Simulation summary

monoclinic GaTe, neutral V_Ga, Wyckoff position 4i (0.26, 0, 0.7), Ga-rich limit; r2SCAN+rVV10; ΔEf without atomic relaxation 2.74 eV
β-HgS (space group F-43m), Cr on Hg's site, in the growth that favours it most; r2SCAN+rVV10 with HSE06 band edges (remark: further charges may be stable); E_form at the VBM (q = +4) 1.11 eV; E_form at the VBM (q = +3) 0.69 eV; E_form at the VBM (q = +2) 0.44 eV; E_form at the VBM (q = +1) 0.69 eV
CaTi₄Se₈ (space group R3̄m); DFT (r2SCAN); average volume per atom 24 A^3/atom
orthorhombic CoSe2 (space group Pnnm), (110) surface, ending in half a plane of Se over Se; DFT (r2SCAN); workfunction 5.7 eV
La₂CoAu (space group Amm2); DFT (r2SCAN); width of the hyperbolic frequency range 0.00 eV; mean interband ε″ (800–2500 nm) 34
Ag2HgI4 (space group I-4), (001) surface, ending in half a plane of Ag over 2 I; r2SCAN+rVV10; out-of-plane displacement of outer silver atoms (positive away from the slab centre) -2.62 Å
Sb4Se3 (space group R-3m); r2SCAN+rVV10; F_vib including zero-point energy at 50 K 18 meV per atom; F_vib including zero-point energy at 100 K 10 meV per atom; F_vib including zero-point energy at 200 K -19 meV per atom; F_vib including zero-point energy at 298 K -61 meV per atom; F_vib including zero-point energy at 600 K -233 meV per atom; F_vib including zero-point energy at 1000 K -520 meV per atom
NdOI (space group P4/nmm); r2SCAN+rVV10; first-neighbor distance r(Nd–O) 2.34 Å; first-neighbor distance r(Nd–I) 3.43 Å
CsZr4In2Ga2 (space group Cmmm); DFT (r2SCAN); net magnetic moment μ 0.0 μB per atom
hexagonal YMnO₃ (space group P6₃cm); r2SCAN+U; spontaneous electric polarisation (Ps) 6.9 μC cm⁻²; upper limit of the energy barrier to polarisation reversal 22.2 meV per atom [measured: spontaneous polarisation 6 μC/cm² (hexagonal, approximate)]
La₂ZnHfO₆ (space group R3̄); DFT (r2SCAN); heat of formation -3.3 eV per atom
Mg₄NF₅ (space group C2/m); DFT (r2SCAN); specific heat at constant volume at 298 K 0.967 kJ/(kg K)